DFT results

When MgSn₂Se₄ (No. 5) is calculated with r2SCAN+rVV10, the upper bound to the double-well depth of the polar distortion is -4.9 meV/atom and the E_nonpolar − E_polar is -4.9 meV/atom.